{"formula": "cubic copper(I) bromide (100)/orthorhombic strontium bismuth tantalate (100)", "xc": "r²SCAN+rVV10 with HSE06 band edges", "valence band offset of the film with respect to the substrate [eV]": 2.61, "conduction band offset of the film with respect to the substrate [eV]": 1.07}
{"formula": "tapiolite-(Mn) (MnTa2O6)", "case": "(1 1 0) surface plane", "xc": "r²SCAN+U+rVV10", "surface electron affinity (semilocal DFT) [eV]": 4.45, "surface ionisation energy I at the semilocal level [eV]": 6.70}